Calculated properties

Ga$_2$(TeO$_3$)$_3$·3H$_2$O [R3c] was studied in r2SCAN, where its electron mass m* in the basal (ab) plane equals 2.0 m₀ and its electron effective mass along c equals 2.4 m₀.
Within r2SCAN+rVV10, RbEu$_2$I$_5$ [P2$_1$/c] is found to have an effective electron mass in the b direction of 1.2 m₀, an electron effective mass in a direction tilted 13 degrees from the a axis of 1.7 m₀ and a m$_e$* (13° from c*) of 1.7 m₀.
CsYW$_2$O$_8$ [P$\bar{3}$m1] was studied in r2SCAN, where its electron mass m* in the basal (ab) plane equals 1.1 m₀ and its electron effective mass along c equals 5.0 m₀.
KPbHF6 [P1] was studied in r2SCAN, where its electron effective mass in a direction tilted 18 degrees from the a axis equals 0.99 m₀, its m$_e$* at 12° from [11$\bar{1}$] equals 1.2 m₀ and its m$_e$* at 11° from [011] equals 1.3 m₀.
C$_4$H$_4$N$_2$S$_2$ [P2$_1$/c] was studied in r2SCAN+rVV10, where its electron effective mass perpendicular to the bc plane equals 4.8 m₀, its electron effective mass along c equals 8.4 m₀ and its effective electron mass in the b direction equals 15 m₀.
LiHfON [P4/mmm] was studied in r2SCAN, where its electron mass m* in the basal (ab) plane equals 0.066 m₀ and its electron effective mass along c equals 5.3 m₀.
Within r2SCAN+rVV10, AgCd$_2$InS$_4$ [I$\bar{4}$2m] is found to have an electron mass m* in the basal (ab) plane of 0.16 m₀ and an electron effective mass along c of 0.15 m₀.
cesium hydrogen selenide [P2$_1$/m] was studied in r2SCAN+rVV10, where its electron effective mass m$_e$* along the a direction equals 0.19 m₀, its electron effective mass perpendicular to the ab plane equals 1.1 m₀ and its effective electron mass in the b direction equals 1.1 m₀.
Within r2SCAN+rVV10, Ba$_2$InTiTe$_5$ [Cmc2$_1$] is found to have an electron effective mass m$_e$* along the a direction of 6.6 m₀, an electron effective mass along c of 7.4 m₀ and an effective electron mass in the b direction of 18 m₀.
Within r2SCAN+rVV10, FrLa$_2$AgS$_4$ [Cmcm] is found to have an electron effective mass m$_e$* along the a direction of 0.47 m₀, an effective electron mass in the b direction of 1.2 m₀ and an electron effective mass along c of 2.7 m₀.
Within r2SCAN, Rb$_2$GeSi$_3$O$_9$ [P6$_3$/m] is found to have an electron mass m* in the basal (ab) plane of 0.49 m₀ and an electron effective mass along c of 0.40 m₀.
Li2MnNpCl8 [P2/m] was studied in r2SCAN+U+rVV10, where its effective electron mass in the b direction equals 2.9 m₀.
RaFeBr$_4$ [I4$_1$22] was studied in r2SCAN+U+rVV10, where its electron mass m* in the basal (ab) plane equals 38 m₀.
Within r2SCAN, PuBrF$_2$ [Cmcm] is found to have an effective electron mass in the b direction of 9.2 m₀ and an electron effective mass m$_e$* along the a direction of 21 m₀.
La$_6$Ti$_3$S$_{14}$ [P3] was studied in r2SCAN, where its electron mass m* in the basal (ab) plane equals 11 m₀ and its electron effective mass along c equals 7.1 m₀.
Within r2SCAN+rVV10, Tl$_4$La$_3$NpS$_8$ [R$\bar{3}$m] is found to have an electron mass m* in the basal (ab) plane of 1.7 m₀ and an electron effective mass along c of 2.3 m₀.